The (0001) surface plane of PtTe in R$\bar{3}$m (top layer Te, then Pt) was studied in r²SCAN+rVV10, where its cleavage energy equals 39.9 meV/Å² and its tensile surface stress τ averaged over in-plane directions equals 0.6 N/m.

The (001) surface plane of tetragonal SnO (top layer Sn, then 2 O) was studied in r²SCAN+rVV10, where its cleavage energy equals 32.8 meV/Å² and its tensile surface stress τ averaged over in-plane directions equals 0.5 N/m.